Calculated properties

formula & symmetry & functional & result \\
\hline
MoSb2O6 & Pc, No. 7 & r2SCAN & high-frequency dielectric constant 5.79 \\
BeB2Se4 & P4_2/m, No. 84 & r2SCAN & high-frequency dielectric constant 3.67; frequency of the softest optical mode at the Brillouin-zone center 23 1/cm; highest zone-centre vibrational frequency including the LO shift 841 1/cm; inverse effective dielectric constant (1/ε∞ − 1/ε_0) 0.0555 \\